orthorhombic TlNbTeO₆ in Ima2, #46 by G0W0 from r²SCAN → calculated excess of the least direct gap over the band gap by G0W0, before the exciton 0.31 eV
YAlO3 in Pnma by G0W0 from r²SCAN → calculated excess of the least direct gap over the band gap by G0W0, before the exciton 0.00 eV